Calculated properties

Q: What does r2SCAN give for LiBaMgGaS4 (I-4)?
A: The total spin moment is 0.00 μB/formula unit.